Computed values

We ran rev-vdW-DF2 on tetradymite-type Sb2SeTe2 and found that its cell volume (hexagonal axes) is 479.2 Å³ and its number of formula units Z is 3.
We ran PET-MAD-S 1.6 (machine-learned potential) on SrHfZn6Ge3 (No. 174) and found that its unit cell volume (11 atoms) is 195.5 Å³.
We ran r2SCAN meta-GGA on KNaAu2Te2 (No. 164) and found that its unit cell volume is 172.8 Å³ and its number of formula units Z is 1.
We ran r2SCAN meta-GGA on In5GaSb3As3 (No. 8) and found that its unit-cell volume is 738.0 Å³ and its number of formula units Z is 2.
We ran r2SCAN+rVV10 on Nb3MnP4 (Pnnm) and found that its cell volume is 253.6 Å³, its number of atoms in the cell is 16 and its volume per atom is 15.85 Å³.
We ran MACE-MPA-0 (machine-learned potential) on Co4PdMn (Cm) and found that its cell volume (12 atoms) is 145.8 Å³ and its volume per atom is 12.15 Å³.
We ran r2SCAN+U on Cs3NiO2(CO3) (P-1) and found that its unit cell volume (20 atoms) is 431.8 Å³ and its volume per atom is 21.59 Å³.
We ran MACE-MPA-0 (machine-learned potential) on LiO2Cl (No. 15) and found that its volume of the conventional unit cell (Z = 4) is 202.1 Å³.